First-principles data

Calculations on Fe2OCl4 (space group C2/c) with r2SCAN+U+rVV10 yield a density ρ of 2.60 g/cm³.

Calculations on Pb2NH (space group R-3m) with DFT-PBEsol yield a density of states within about 0.2 eV of the Fermi energy of 0.237 states/eV per atom, an average electron speed at the Fermi level of 8.119 10⁵ m/s, a Voigt–Reuss–Hill shear modulus of 28.07 GPa, a Hill Young's modulus EH of 72.53 GPa, a C11 of 108.5 GPa and a C12 of 35.07 GPa.

Calculations on HfAl3B8 (space group P6/mmm) with PET-OMAD-S (machine-learned potential) yield a C44 of 54.06 GPa, a highest zone-center phonon frequency of the computed cell of 948.9 1/cm, an energy relative to the composition-weighted average of HfB2 and AlB2 in their P6/mmm forms of 40.49 meV/atom, a ν (Hill average) of 0.247, a polycrystalline P-wave velocity of 8.019 km/s and a polycrystalline shear wave velocity of 4.646 km/s.

With DFT-r2SCAN, we obtain for cubic perovskite KCaH3 a density ρ of 1.55 g/cm³, an E_compound − E_competing phases of 37 meV/atom and a cohesion energy of 2.47 eV atom⁻¹.

Calculations on inverse perovskite La3InN with DFT (LDA) yield a density of states within about 0.4 eV of the Fermi energy of 0.590 states/eV per atom.

Calculations on Bi3Se4Br (space group C2/m) with DFT-HSE06 yield a theoretical band gap Eg of 1.57 eV.

Experiment gives unstrained Y (hexagonal, P63/mmc) a resistivity of 72 μΩ cm (in the basal plane) and a resistivity of 35 μΩ cm (along c). Experiment gives unstrained Y (α, P63/mmc) an electron–phonon coupling constant of 0.3. With DFT-r2SCAN, we obtain for hexagonal close-packed Y ((0001) in-plane biaxial strain of +1.5%) a frequency of the lowest Γ-point optical mode (negative values denote imaginary frequencies) of 89.19 1/cm, a phonon-limited in-plane resistivity ρab at 300 K of 82.49 μΩ-cm, a c-axis resistivity due to electron-phonon scattering at 300 K of 32.15 μΩ-cm, a total EPC strength λ of 0.632 and a 300 K electron mean free path of 2.233 nm.

With DFT-r2SCAN, we obtain for Ru3SnC (space group Pm-3m) a total magnetic moment per atom of 0.00 μB/atom.